Computed values

Compound  Symmetry  Functional  Result
Y2Pd2Cu  Immm  DFT (r2SCAN)  energy above hull 55 meV/atom; cohesive energy 4.76 eV/atom; states at Fermi level 0.49 per eV per atom; unenhanced Sommerfeld coefficient 5.80 mJ/(mol K²); density 7.49 g/cm³
orthorhombic La-Y-Pd compound LaY2Pd  Pnma, orthorhombic  DFT (r2SCAN)  energy above hull 12 meV/atom; cohesive energy 4.53 eV/atom; states at Fermi level 0.72 per eV per atom; unenhanced Sommerfeld coefficient 6.80 mJ/(mol K²); density 5.87 g/cm³
rhombohedral MnPt3Te8 (manganese platinum telluride)  R-3m, rhombohedral  r2SCAN+rVV10  energy above hull 42 meV/atom; cohesive energy 3.87 eV/atom; states at Fermi level 0.27 per eV per atom; unenhanced Sommerfeld coefficient 7.4 mJ/(mol K²); density 8.43 g/cm³; formation energy with spin-orbit coupling -0.367 eV/atom
hexagonal LaRh6Sb4 (lanthanum rhodium antimonide)  P-6m2, hexagonal  DFT (r2SCAN)  energy above hull 0.0 meV/atom; cohesive energy 4.91 eV/atom; states at Fermi level 0.52 per eV per atom; unenhanced Sommerfeld coefficient 13.5 mJ/(mol K²); density 10.17 g/cm³; formation energy with spin-orbit coupling -0.655 eV/atom
tetragonal Sr2Pt7AlAs3 (strontium platinum aluminum arsenide)  I-4m2, tetragonal  DFT (r2SCAN)  energy above hull 27 meV/atom; cohesive energy 5.12 eV/atom; states at Fermi level 0.33 per eV per atom; unenhanced Sommerfeld coefficient 10.1 mJ/(mol K²); density 12.32 g/cm³; formation energy with spin-orbit coupling -0.814 eV/atom
monoclinic Y-Co-In compound Y4Co4In  C2/m, monoclinic  DFT (r2SCAN)  energy above hull 91 meV/atom; cohesive energy 4.38 eV/atom; states at Fermi level 0.56 per eV per atom; unenhanced Sommerfeld coefficient 11.88 mJ/(mol K²); density 6.37 g/cm³
orthorhombic Lu-Pt compound Lu3Pt  Pnma, orthorhombic  DFT (r2SCAN)  energy above hull 17 meV/atom; cohesive energy 5.44 eV/atom; states at Fermi level 0.95 per eV per atom; unenhanced Sommerfeld coefficient 8.92 mJ/(mol K²); density 11.83 g/cm³; formation energy with spin-orbit coupling -0.771 eV/atom
monoclinic Ti-Mo-Al compound TiMo4Al  C2/m, monoclinic  DFT (r2SCAN)  energy above hull 89 meV/atom; cohesive energy 5.28 eV/atom; states at Fermi level 0.77 per eV per atom; unenhanced Sommerfeld coefficient 10.92 mJ/(mol K²); density 8.14 g/cm³
tetragonal YIrCuSi2 (yttrium iridium copper silicide)  I-4m2, tetragonal  DFT (r2SCAN)  energy above hull 74 meV/atom; cohesive energy 5.73 eV/atom; states at Fermi level 0.53 per eV per atom; unenhanced Sommerfeld coefficient 6.30 mJ/(mol K²); density 8.28 g/cm³; formation energy with spin-orbit coupling -0.826 eV/atom
tetragonal Mg-Au-Al compound MgAu2Al  P4/mmm, tetragonal  DFT (r2SCAN)  energy above hull 62 meV/atom; cohesive energy 3.51 eV/atom; states at Fermi level 0.24 per eV per atom; unenhanced Sommerfeld coefficient 2.28 mJ/(mol K²); density 11 g/cm³; formation energy with spin-orbit coupling -0.488 eV/atom
triclinic Ba2Ir2As2N  P-1, triclinic  DFT (r2SCAN)  energy above hull 74 meV/atom; cohesive energy 4.86 eV/atom; states at Fermi level 0.43 per eV per atom; unenhanced Sommerfeld coefficient 7.07 mJ/(mol K²); density 8.66 g/cm³; formation energy with spin-orbit coupling -0.737 eV/atom
Sc3NiGa3Si2  P-62m  DFT (r2SCAN)  energy above hull 33 meV/atom; cohesive energy 4.55 eV/atom; states at Fermi level 0.39 per eV per atom; unenhanced Sommerfeld coefficient 8.37 mJ/(mol K²); density 5.23 g/cm³
tetragonal V-Cu-Ga compound V2CuGa  P4/mmm, tetragonal  DFT (r2SCAN)  energy above hull 0.0 meV/atom; cohesive energy 4.25 eV/atom; states at Fermi level 0.43 per eV per atom; unenhanced Sommerfeld coefficient 4.00 mJ/(mol K²); density 7.32 g/cm³
tetragonal Mo-Cu-Al compound MoCuAl2  P4/mmm, tetragonal  DFT (r2SCAN)  energy above hull 54 meV/atom; cohesive energy 4.44 eV/atom; states at Fermi level 0.29 per eV per atom; unenhanced Sommerfeld coefficient 2.68 mJ/(mol K²); density 6.35 g/cm³
orthorhombic Ba-Au-Al compound Ba4Au3Al  Pmm2, orthorhombic  DFT (r2SCAN)  energy above hull 57 meV/atom; cohesive energy 3.37 eV/atom; states at Fermi level 0.61 per eV per atom; unenhanced Sommerfeld coefficient 11.52 mJ/(mol K²); density 6.95 g/cm³; formation energy with spin-orbit coupling -0.619 eV/atom
monoclinic Fe-Pd compound FePd13  C2/m, monoclinic  DFT (r2SCAN)  energy above hull 100 meV/atom; cohesive energy 4.11 eV/atom; states at Fermi level 1.00 per eV per atom; unenhanced Sommerfeld coefficient 33.2 mJ/(mol K²); density 11.23 g/cm³